DFT results

formula & space group & system & theory & ML-potential V_Li hopping barrier E_mig for the easiest percolating pathway [eV] \\
\hline
monoclinic LiCoAsO4 (lithium cobalt arsenate) & C2 & ion: Li, by: vacancy, directions: 1 & a learned potential (on structures that it relaxed and DFT didn't) & 0.62 \\
hexagonal lithium antimonide (Li2Sb) & P-62m & ion: Li, by: vacancy, directions: 1 & a learned potential (on structures that it relaxed and DFT didn't) & 0.21 \\